{"formula": "AgVAsO6", "sg": "C2/c", "xc": "r²SCAN shifted to the HSE06 gap", "computed offset of the absorption onset above the band gap [eV]": 0.07, "E_onset (direct absorption, α = 10/μm) [eV]": 2.06, "ideal PCE at 0.5 μm absorber thickness (direct transitions only) [%]": 23.7}